| Formula | Symmetry | Theory | Remark | Result |
|---|---|---|---|---|
| AgPt2Si (silver platinum silicide) | C2/m | r²SCAN | - | cell volume 250.8 Å³; number of formula units Z 4 |
| IrMoO5 (iridium molybdenum oxide) | Pmma | optB88-vdW | - | conventional cell volume (Z = 2) 164.0 Å³ |
| Ag-Cu-In compound Ag3CuIn8 | C222 | PET-OMat-S (machine-learned potential) | doubtful: it relaxed to a cell whose proportions differ from the given one's by over 8% | unit cell volume 543.2 Å³; number of atoms in the cell 24 |
| La3Cr5TiO14 | P321 | PBE+U | - | unit-cell volume 308.4 Å³; number of formula units Z 1 |
| SnGe2 (tin germanide) | P-3m1 | LDA | - | cell volume 152.7 Å³; number of formula units Z 2 |
| MnInGaAlO6 | P3m1 | r²SCAN | - | cell volume (Z = 1) 105.2 Å³ |
| Co2Ga3 | P-3m1 | r²SCAN | - | volume of the conventional unit cell 67.40 Å³; number of formula units Z 1; volume per atom 13.48 Å³ |
| Mg8Hg23BeS32 (magnesium mercury beryllium sulfide) | P-42m | HSEsol | - | unit-cell volume 1530 Å³; number of atoms in the cell 64; volume per atom 23.90 Å³ |
| Bi2NiTeO8 | Cmmm | r2SCAN+U | - | unit cell volume (24 atoms) 316.8 Å³ |
| Ag-Cu compound Ag2Cu7 | R-3 | PET-OMat-S (machine-learned potential) | - | unit cell volume (hexagonal axes) 357.4 Å³; number of atoms in the cell 27; volume per atom 13.24 Å³ |
| Al5BP6 | Cm | PBEsol | - | cell volume (24 atoms) 449.7 Å³ |
| NdN | Fm-3m | r²SCAN | - | unit cell volume (Z = 4) 137.1 Å³; volume per atom 17.14 Å³ |
| TiSeS4 | P2/m | HSE06+D3 | - | volume of the conventional unit cell (6 atoms) 122.6 Å³; volume per atom 20.44 Å³ |
| CsLiBrCl | Cmcm | r2SCAN+rVV10 | - | cell volume 493.6 Å³; number of formula units Z 4 |
| CoBiTe (cobalt bismuth telluride) | Pmn21 | PBEsol | - | unit-cell volume (Z = 2) 129.4 Å³; volume per atom 21.57 Å³ |
| FeGeF6 | R-3 | r2SCAN+rVV10 | - | unit cell volume (hexagonal axes) 279.8 Å³; number of atoms in the cell 24; volume per atom 11.66 Å³ |